DFT results

SbPbS2 in P63/mmc
functional: r2SCAN
unit cell volume (Z = 2): 219.5 Å³

tetragonal gallium monoarsenide (GaAs) in I4mm, no. 107
functional: LDA
unit cell volume (4 atoms): 77.98 Å³

tetragonal In5 La1 Rh1 in P4/mmm, no. 123
functional: SevenNet-l3i5 (machine-learned potential)
unit cell volume: 173.0 Å³
number of atoms in the cell: 7

InAlGa2P2Sb2 in P1
functional: PBEsol
unit cell volume: 202.7 Å³
number of formula units Z: 1

tetragonal Ga3 Np1 in P4/mmm, no. 123
functional: PBEsol
remark: not the ground state
unit cell volume: 73.74 Å³
number of formula units Z: 1

trigonal C1 N2 Zr3 in P-3m1, no. 164
functional: PBEsol
unit cell volume: 72.78 Å³
number of formula units Z: 1
volume per atom: 12.13 Å³

rhombohedral Cd1 Hg4 S8 Zn3 in R3m, no. 160
functional: r2SCAN
unit cell volume (hexagonal axes): 1123 Å³
number of formula units Z: 3

LuTaOs2 in Pm-3m
functional: r2SCAN
unit cell volume: 273.0 Å³
number of atoms in the cell: 16

Al2WO6 in P-31m
functional: HSE12+SOC
unit cell volume: 82.56 Å³
number of atoms in the cell: 9

G-phase MnAl12
functional: MACE-MPA-0 (machine-learned potential)
unit cell volume: 409.4 Å³
number of atoms in the cell: 26

Ba2CaMg3F12 in R-3m
functional: r2SCAN
unit cell volume (hexagonal axes, 54 atoms): 746.3 Å³
volume per atom: 13.82 Å³

V2Pt9Zn in P4/mmm
functional: r2SCAN
unit cell volume: 177.0 Å³
number of atoms in the cell: 12

tetragonal Gd2 Sb1 in I4/mmm, no. 139
functional: PBE
unit cell volume: 350.5 Å³
number of atoms in the cell: 12
volume per atom: 29.21 Å³

CsSr3Nb4O13 in P4/mmm
functional: r2SCAN
unit cell volume: 307.2 Å³
number of formula units Z: 1

orthorhombic Ge1 Se2 Sn1 in Pmc21, no. 26
functional: rev-vdW-DF2
unit cell volume: 202.5 Å³
number of formula units Z: 2

tetragonal Hg1 Mn6 Te7 in I-4m2, no. 119
functional: r2SCAN
unit cell volume (Z = 2): 919.0 Å³
volume per atom: 32.82 Å³